Simulation summary

| Formula | Symmetry | Case | observed | Functional | Remark | Result |
|---|---|---|---|---|---|---|
| Rb2PtCl6 (rubidium hexachloroplatinate(IV)) | Fm-3m, No. 225 | - | - | the Bethe-Salpeter equation (on r2SCAN's bands) | - | Bethe-Salpeter binding energy E_b of the first singlet exciton 1.718 eV; energy of the lowest singlet exciton relative to the lowest triplet 332.9 meV |
| Pb2ZnF6 | Fm-3m, No. 225 | - | - | r2SCAN | - | net magnetic moment μ 0.0 Bohr magnetons per atom |
| HgH2 | P42/mnm | - | - | PBEsol | without LO-TO splitting | maximum zone-center phonon frequency (no LO-TO splitting) 1872 cm⁻¹ |
| NaCuFe2Te3S | Cm, No. 8 | - | - | r2SCAN | - | net magnetic moment μ 0.0 Bohr magnetons per atom |
| Ac2Hf3O9 | C2/m, No. 12 | - | - | r2SCAN | - | net magnetic moment μ 0.0 Bohr magnetons per atom |
| CaMg2Bi2 | P-3m1, No. 164 | at 1 GPa | - | GLLB-SC | - | m_e* 0.31 m_e |
| CaMoO3F2 | Cc | - | - | r2SCAN | - | calculated density 3.63 g/cm³; ΔE vs. competing phases 48 meV atom⁻¹; cohesive energy of the solid 5.52 eV per atom |
| wurtzite CoO | P63mc | - | - | r2SCAN+U | - | net magnetic moment μ 0.0 Bohr magnetons per atom |
| CuZn2InSe4 | I-4, No. 82 | - | - | HSE06 | - | calculated direct band gap 1.40 eV |
| hcp titanium | - | - | band gap 0 eV (a metal, no gap) | vdW-DF2 | - | calculated band gap 0.0 eV |
| Ag2HgO2 | P4_32_12, No. 96 | - | - | PBE | - | E_f -0.2 eV per atom |
| CuCl2 (cupric chloride) | P4/mmm, No. 123 | - | CuCl2 (C2/m): formation enthalpy -220.1 kJ/mol (298 K) | r2SCAN+D4 | doubtful: it includes the strain energy of another functional's geometry | E_f -0.4 eV per atom |
| K2BaSrSb2 | P-6m2 | - | - | r2SCAN+rVV10 | - | mean atomic volume 36 Å3/atom |
| AgAsO3 | R-3, No. 148 | - | - | r2SCAN | - | E_f -1.0 eV per atom |
| WSiAs | P4/nmm, No. 129 | - | - | PET-OMAD-S (machine-learned potential) | - | frequency of the lowest Γ-point optical mode (negative values denote imaginary frequencies) 106.0 cm⁻¹ |
| Mg2CuCd2P3 | Imm2, No. 44 | - | - | r2SCAN | - | E_f -0.4 eV per atom |
| K3SbTe3 | P2_13, No. 198 | - | - | derived from perturbation theory for the dielectric response (r2SCAN) | - | maximum refractive index n over all polarization directions 2.20; average transverse effective charge of antimony 1.66 e |
| CaOsGeSi | Cmcm | - | - | PET-OMAD | - | thermal pressure coefficient at 300 K from a machine-learning potential 3.20 MPa/K |
| oxygen in 2-micron silicon with a doping level of 1.2E15/cm³ | - | - | - | VASP (PBE, full mesh) | - | position of the first defect level above the top of the valence band 0.900 eV; depth of the last level below the conduction band edge 0.254 eV; log₁₀ of the dark current density J_dark -19.7 A/cm² |
| Sb3S4Cl | P2_1, No. 4 | - | - | r2SCAN+rVV10 | - | calculated band gap 1.4 eV |
| K4H3(OH) | Cm, No. 8 | - | - | rev-vdW-DF2 | - | calculated density 1.67 g/cm³ |
| Dy2CoTcO6 | P2_1/c, No. 14 | - | - | r2SCAN | 4f levels left out | calculated band gap 0.8 eV |
| Pm4Bi2O9 | Cm, No. 8 | - | - | r2SCAN | - | mean atomic volume 17 Å3/atom |
| PtAg3 | Pm-3m, No. 221 | - | - | r2SCAN with the coupling to phonons | - | electronic heat capacity coefficient γ_el (r2SCAN functional) 3.36 mJ/(mol K²) |
| MgNiTc2O6 | R3, No. 146 | - | - | r2SCAN+U | - | mean atomic volume 11 Å3/atom |
| Np3Zr3Ru4Hg2 | P4/mmm, No. 123 | - | - | PBE | - | E_f -0.2 eV per atom |
| MgSeO4 (magnesium selenate) | Cmcm, No. 63 | - | MgSeO4 (phase not stated): formation enthalpy -968.51 kJ/mol, or -1.673 eV/atom (298 K) | PBE | - | E_f -1.4 eV per atom |
| zinc-blende boron monoarsenide | - | - | - | GFN1-xTB (tight binding) | - | hole conductivity effective mass (directional harmonic mean) 0.203 m_e |
| Al3PAs2 | P3m1, No. 156 | - | - | TPSS | - | m_e* 0.32 m_e |
| CaRh2Ge2 | I4/mmm | - | - | r2SCAN | - | calculated band gap 0.0 eV |
| BPO4 | P2/c | - | - | G₀W₀@r2SCAN | - | minimum direct band gap E_g (G0W0 on r2SCAN) 11.09 eV; minimum direct gap minus fundamental gap from G0W0 on top of r2SCAN 0.08 eV |
| MoTaNbC3 | I4mm, No. 107 | - | - | r2SCAN | - | mean atomic volume 11 Å3/atom |